When GeSi₂N₄ (No. 9) is calculated with GFN1-xTB (tight binding), the unit cell volume (Z = 4) is 304.4 Å³.
We ran r²SCAN+rVV10 on LaSbSe (No. 129) and found that its unit cell volume is 167.2 Å³ and its number of atoms in the cell is 6.
When Cu2Ga2S3Se (C2) is calculated with PBEsol, the unit cell volume is 309.1 Å³ and the number of formula units Z is 2.
When CaMnSi (No. 129) is calculated with MACE-MPA-0 (machine-learned potential) (remark: doubtful: it relaxed to a cell whose proportions differ from the given one's by over 8%), the unit cell volume (6 atoms) is 124.5 Å³.